| compound | space group | functional | calculated band gap [eV] |
|---|---|---|---|
| BeGa2S4 | I-4 | HSE06 | 3.88 |